We ran DFT-r2SCAN on tetragonal Fe3Co in P4/mmm and found that its volume-normalised absorption cross-section of a small spherical particle in water over 400–700 nm is 14 μm²/μm³ and its volume-normalised absorption cross-section of a small spherical particle in water over 700–1350 nm is 5.8 μm²/μm³. When tantalum incorporated on the zinc sublattice in zinc telluride is calculated with DD-RSH-CAM, the emission FWHM at room temperature for hole capture in charge state 0 is 0.28 eV.